| crystal | symmetry | functional | remark | result |
|---|---|---|---|---|
| monoclinic InAlGa2S6 | Cm | DFT-PBEsol | - | volume of the conventional unit cell 402.3 Å³; number of atoms in the cell 20; volume per atom 20.11 Å³ |
| monoclinic Be(N3)Cl | P2/c | r2SCAN+rVV10 | - | unit cell volume 144.3 Å³; number of atoms in the cell 10 |
| C2H9N4O4P | Cc | r2SCAN+D3(BJ) | doubtful: the cell isn't fully relaxed | unit cell volume (80 atoms) 707.3 Å³; volume per atom 8.841 Å³ |
| tetragonal HfNbC2 | I41/amd | DFT (LDA) | - | unit cell volume 181.5 Å³; number of atoms in the cell 16; volume per atom 11.34 Å³ |
| monoclinic NbCo2Te3 | P21/m | r2SCAN+rVV10 | - | cell volume V (12 atoms) 276.1 Å³; volume per atom 23.01 Å³ |
| hexagonal diplatinum silicide | P63/mmc | DFT-r2SCAN | - | conventional cell volume (6 atoms) 90.13 Å³ |
| Ba2CaH6 | Fm-3m | DFT-r2SCAN | - | conventional cell volume 614.7 Å³; number of formula units Z 4 |
| Zr3GaC | Pm-3m | r2SCAN+rVV10 | - | volume of the conventional unit cell 90.52 Å³; number of formula units Z 1; volume per atom 18.10 Å³ |
| BeHg2SSe2 | Imm2 | DFT-r2SCAN | - | unit cell volume (Z = 2) 285.0 Å³; volume per atom 23.75 Å³ |
| orthorhombic Cs3LuSc2O6 | Pna21 | DFT-r2SCAN | - | volume of the unit cell 1040 Å³; number of formula units Z 4; volume per atom 21.66 Å³ |
| cubic disilver oxide | - | SevenNet-0 (machine-learned potential) | - | unit cell volume (Z = 2) 113.2 Å³ |
| TiMnPd2Sb2 | I-42d | DFT-PBE | - | cell volume V 484.8 Å³; number of atoms in the cell 24; volume per atom 20.20 Å³ |
| Y3ScSn2 | Ibam | DFT-r2SCAN | - | conventional cell volume (Z = 4) 668.2 Å³ |
| cubic PtCdSn | F-43m | r2SCAN+rVV10 | - | volume of the conventional unit cell 256.6 Å³; number of atoms in the cell 12 |
| orthorhombic CaPdO3 | Cmcm | DFT-PBEsol | - | unit cell volume 222.8 Å³; number of formula units Z 4; volume per atom 11.14 Å³ |
| perovskite neodymium gallium oxide | - | revPBE+D3 | - | volume of the unit cell 235.2 Å³; number of atoms in the cell 20 |
| cubic PtSnSb | P213 | DFT-r2SCAN | - | cell volume V 278.5 Å³; number of atoms in the cell 12 |
| rhombohedral chromium(II) telluride | R-3m | DFT-r2SCAN | - | cell volume V (hexagonal axes) 427.1 Å³; number of formula units Z 9 |
| hexagonal SmRh3B2 | P6/mmm | DFT-PBE | - | cell volume V (Z = 1) 80.82 Å³ |
| Cu3Au-type NaPb3 | - | DFT-r2SCAN | - | unit cell volume (Z = 1) 117.2 Å³ |
| orthorhombic HfZrAs2Br2 | Pmm2 | r2SCAN+rVV10 | - | unit cell volume (6 atoms) 158.2 Å³; volume per atom 26.37 Å³ |
| Rb2K2RhO4 | C2/m | DFT-r2SCAN | - | cell volume V 359.8 Å³; number of formula units Z 2 |
| orthorhombic BaAu | Cmcm | DFT-r2SCAN | - | unit cell volume 269.7 Å³; number of atoms in the cell 8; volume per atom 33.71 Å³ |
| Li2GeBr4 | I4/mmm | rev-vdW-DF2 | - | conventional cell volume (Z = 2) 409.9 Å³ |